DFT results

formula & symmetry & case & functional & remark & result \\
\hline
tetragonal AgCuGa$_{2}$Se$_{4}$ & I$\bar{4}$ & point defect $\mathrm{Ga_{Cu}}$ & HSE06 hybrid DFT & further charges may be stable & trap level E$_{t}$ − E$_{v}$ (2+/0) 1.12 eV; trap depth E$_{c}$ − E$_{t}$ (2+/0) 0.18 eV \\
tetragonal Cd$_{5}$OS$_{4}$ & I$\bar{4}$m2 & point defect $\mathrm{V_{S}}$, Wyckoff 4f, x = 0, y = 0.5, z = 0.05 & r2SCAN with HSE06 band edges & further charges may be stable & trap level E$_{t}$ − E$_{v}$ (2+/0) 1.28 eV; trap depth E$_{c}$ − E$_{t}$ (2+/0) 0.46 eV \\
orthorhombic BaZnF$_{4}$ & Cmc2$_{1}$ & point defect $\mathrm{V_{Ba}}$ & HSE06 hybrid DFT & further charges may be stable & trap level E$_{t}$ − E$_{v}$ (1−/2−) 0.72 eV; trap depth E$_{c}$ − E$_{t}$ (1−/2−) 6.41 eV \\
skutterudite IrP$_{3}$ & - & point defect $\mathrm{H_{i}}$ & HSE06 hybrid DFT & - & trap level E$_{t}$ − E$_{v}$ (0/1−) 0.00 eV; trap depth E$_{c}$ − E$_{t}$ (0/1−) 0.72 eV \\